First-principles data

r2SCAN+rVV10 run on TlTcH2Cl8 (C2/m) finished: mean energy of the filled hydrogen 1s states measured from the valence band edge = -6.49 eV, occupation n_3p per Cl atom = 5.3, mean energy of the filled chlorine 3p states measured from the valence band edge = -3.17 eV
r2SCAN+rVV10 run on Br10Cs4Sn3 (I4/mmm) finished: mean energy of the filled bromine 4p states measured from the valence band edge = -3.62 eV
r2SCAN+rVV10 run on KTl2VSe4 (I-42m) finished: mean energy of the filled vanadium 3d states measured from the valence band edge = -1.70 eV, occupation n_4p per Se atom = 4.5, mean energy of the filled selenium 4p states measured from the valence band edge = -1.65 eV
r2SCAN+rVV10 run on Br5GeKPb (C2/c) finished: mean energy of the filled germanium 4s states measured from the valence band edge = -6.00 eV, occupation n_4p per Ge atom = 1.7, occupation n_4p per Br atom = 5.4, mean energy of the filled bromine 4p states measured from the valence band edge = -1.90 eV